First-principles data

We ran MACE-MPA-0 (machine-learned potential) on SnSiO3 (R32) and found that its unit cell volume (hexagonal axes) is 345.1 Å³ and its number of formula units Z is 6.

We ran HSE06 on InGeO3 (P-31m) and found that its unit cell volume is 145.8 Å³ and its number of formula units Z is 2.